We ran HSE06 on rock-salt thallium chloride and found that its conventional cell volume (8 atoms) is 276.1 Å³.
We ran r²SCAN on manganese selenide [P6₃/mmc, hexagonal] and found that its conventional cell volume (Z = 2) is 78.88 Å³.
When RuHgCu₂Se₄ [P2₁/c, monoclinic] is calculated with r²SCAN+rVV10, the unit cell volume (16 atoms) is 316.0 Å³.
We ran HSE06 on Ga₃MgBa [I4̄m2, tetragonal] and found that its unit cell volume (10 atoms) is 239.0 Å³ and its volume per atom is 23.90 Å³.
We ran GGA-PBEsol on Ru₃V [P6₃/mmc, hexagonal] and found that its unit-cell volume is 105.9 Å³ and its number of formula units Z is 2.
We ran OFR2 on Al₂AgTe₃I [Cm, monoclinic] and found that its unit cell volume (14 atoms) is 455.3 Å³.
When IrTaSi [F4̄3m, cubic] is calculated with r²SCAN, the unit-cell volume is 207.6 Å³ and the number of formula units Z is 4.
When ZnO [F-43m] is calculated with PBEsol+D3(BJ), the volume of the unit cell (Z = 4) is 92.62 Å³.
We ran MACE-MPA-0 (machine-learned potential) on Pd3PtSe8 [R-3] and found that its cell volume (hexagonal axes, 36 atoms) is 730.1 Å³.
When C21H15ClO2S [P-1] is calculated with r²SCAN+rVV10, the cell volume (80 atoms) is 801.6 Å³.
We ran PET-OMAD-S (machine-learned potential) on HfTiC₂ [I4₁/amd, tetragonal] and found that its cell volume V is 178.3 Å³ and its number of formula units Z is 4.
When CdSnPBi [R3m, rhombohedral] is calculated with GGA-PBE, the cell volume V (hexagonal axes, Z = 3) is 389.9 Å³.
When CdSb₂ [P4₃2₁2, tetragonal] is calculated with HSE12+SOC, the volume of the conventional unit cell is 857.8 Å³, the number of formula units Z is 8 and the volume per atom is 35.74 Å³.
We ran BLYP on Pd2TiIn [Fm-3m] and found that its conventional cell volume (Z = 4) is 282.9 Å³.
We ran HSE06 on rock-salt barium oxide [Fm3̄m, cubic] and found that its unit-cell volume is 169.0 Å³ and its number of formula units Z is 4.
We ran MACE-MPA-0 (machine-learned potential) on SnGeSi₂O₈ [Pm, monoclinic] and found that its cell volume V is 114.6 Å³, its number of formula units Z is 1 and its volume per atom is 9.549 Å³.